Simulation summary

orthorhombic ScAgAlSn (Pmmm, No. 47)
functional: r²SCAN
ΔE_f: -0.37 eV atom⁻¹

triclinic Mn3Se2S2 (P-1, No. 2)
functional: r²SCAN
mean Mn Bader volume: 11.2 Å³
mean Se Bader volume: 27.0 Å³
mean S Bader volume: 25.1 Å³